Ag3Al (P63/mmc) / SCAN / density of states within about 0.2 eV of the Fermi energy: 0.287 states/eV per atom
CN (F-43m) / DFT-LDA / density of states within about 0.2 eV of the Fermi energy: 0.585 states/eV per atom / mean carrier speed at the Fermi energy: 6.075 10⁵ m/s
Nb2ReSe4Te2 (P3m1) / DFT-LDA / density of states within about 0.2 eV of the Fermi energy: 0.893 states/eV per atom
Ca4PSn (101) surface (P4/mmm), 16.4 Å thick / mBEEF / density of states within about 0.2 eV of the Fermi energy: 0.356 states/eV per atom
PtCu8 (I4/mmm), (001) surface, 3.6 Å film / r²SCAN (remark: doubtful) / density of states within about 0.2 eV of the Fermi energy: 0.311 states/eV per atom
RhZn2Ga (P63/mmc) / r²SCAN / density of states within about 0.2 eV of the Fermi energy: 0.436 states/eV per atom
EuAg2Si2 (I4/mmm), -1.6% biaxial strain in the (110) plane / PBEsol+SOC / density of states within about 0.2 eV of the Fermi energy: 1.118 states/eV per atom / largest on-site spin moment: 6.397 μB / maximum magnitude of the site-projected orbital moment: 0.511 μB
LaCo2BGe (I4mm) / r2SCAN-L / density of states within about 0.2 eV of the Fermi energy: 0.585 states/eV per atom
A15 IrTi3 (Pm-3n), uniaxial strain ε = +1.5% along [110] / HSE (remark: doubtful: the cells may differ in a second way, such as a distortion that only some of them made, so their differences needn't come from the stated change) / density of states within about 0.2 eV of the Fermi energy: 0.675 states/eV per atom
CaNiSi2 (001) surface (Cmcm), 3.9 Å thick / mBEEF / density of states within about 0.2 eV of the Fermi energy: 0.574 states/eV per atom
beryllium telluride (BeTe) (Fm-3m) / r²SCAN / density of states within about 0.2 eV of the Fermi energy: 0.277 states/eV per atom / mean carrier speed at the Fermi energy: 6.679 10⁵ m/s / total energy per atom referenced to the zinc-blende (B3) structure: 589.8 meV atom⁻¹
Hf2RhV3 (R-3m), under biaxial strain of +0.5% in the (0001) plane / r2SCAN+SOC / density of states within about 0.2 eV of the Fermi energy: 0.560 states/eV per atom / strain energy per atom: 0.546 meV atom⁻¹ / mean in-plane stress (negative in compression): 1.182 GPa
C2GaNiW4 (P-6m2) / HSE12s (remark: doubtful: the average over energy may be far from the value at the Fermi level itself, and can even change the other way) / density of states within about 0.2 eV of the Fermi energy: 0.442 states/eV per atom
CoPtSi4V2 (Pm) / DFT-LDA / density of states within about 0.2 eV of the Fermi energy: 0.531 states/eV per atom / largest on-site spin moment: 0.000 μB
InN3SbSc3 (P3m1) / rev-vdW-DF2 / density of states within about 0.2 eV of the Fermi energy: 0.279 states/eV per atom
AlCu4Sc5 (P4/mmm) / OFR2 / density of states within about 0.2 eV of the Fermi energy: 0.686 states/eV per atom
V6RhPd (Pm-3) / GGA-PBEsol / density of states within about 0.2 eV of the Fermi energy: 1.159 states/eV per atom / shear modulus (VRH average): 99.77 GPa / E_VRH: 261.0 GPa / elastic tensor component C11: 404.6 GPa / elastic tensor component C12: 137.1 GPa / elastic tensor component C44: 81.89 GPa
Cu6InPt (P-6m2) / WC / density of states within about 0.2 eV of the Fermi energy: 0.334 states/eV per atom
CoCuIrTi (Pmmm) / MS2 / density of states within about 0.2 eV of the Fermi energy: 0.392 states/eV per atom / mean carrier speed at the Fermi energy: 4.295 10⁵ m/s / degree of spin polarisation around EF: -34.75 % / largest on-site spin moment: 1.202 μB
Ag8Pd (I4/mmm) / r2SCAN+rVV10 / density of states within about 0.2 eV of the Fermi energy: 0.245 states/eV per atom
ordered Zr2In0.5Ga0.5C (R-3m) / vdW-DF3-opt2 / density of states within about 0.2 eV of the Fermi energy: 0.343 states/eV per atom
AgAu2Pb (Cmc21), under biaxial strain of -0.75% in the (100) plane / N12 (remark: doubtful) / density of states within about 0.2 eV of the Fermi energy: 0.368 states/eV per atom
Hg2MgS3 (Immm) / r2SCAN+SOC / density of states within about 0.2 eV of the Fermi energy: 0.230 states/eV per atom
WC-type ruthenium monoboride / r²SCAN / density of states within about 0.2 eV of the Fermi energy: 0.260 states/eV per atom / mean carrier speed at the Fermi energy: 7.009 10⁵ m/s / directionally averaged bare plasma frequency: 5.989 eV / Drude plasma frequency for light polarized in the basal plane: 6.834 eV / intraband plasma frequency ωp (E ∥ c): 3.766 eV / direction-averaged ρλ: 10.30 10⁻¹⁶ Ω m²
BiNiSn (11-20) surface (R-3m), 8.5 Å thick / HSE12s (remark: doubtful) / density of states within about 0.2 eV of the Fermi energy: 0.327 states/eV per atom
C2PSiW4 (P-6m2) / HISS+SOC / density of states within about 0.2 eV of the Fermi energy: 0.420 states/eV per atom
NiSi2Zr (Pmn21) / HISS+SOC / density of states within about 0.2 eV of the Fermi energy: 0.193 states/eV per atom
CoNa2NiO4 (C2/m), sheared by +3.6% between the [100] and [010] axes / DFT-LDA / density of states within about 0.2 eV of the Fermi energy: 0.656 states/eV per atom / largest on-site spin moment: 0.000 μB
AgIr2Rh3 (P3m1), uniaxial strain ε = +0.75% along [0001] / r²SCAN / density of states within about 0.2 eV of the Fermi energy: 1.235 states/eV per atom / strain energy per atom: 0.707 meV atom⁻¹ / σ (uniaxial, tension positive): 2.129 GPa
Al2Fe6N (P4/mmm) / HLE17 / density of states within about 0.2 eV of the Fermi energy: 0.609 states/eV per atom / degree of spin polarisation around EF: -55.72 % / largest on-site spin moment: 2.575 μB
FePbRuZr (F-43m) / HLE17 / density of states within about 0.2 eV of the Fermi energy: 0.228 states/eV per atom / mean carrier speed at the Fermi energy: 1.958 10⁵ m/s
PbSi3 (C2/m) / DFT-LDA / density of states within about 0.2 eV of the Fermi energy: 0.065 states/eV per atom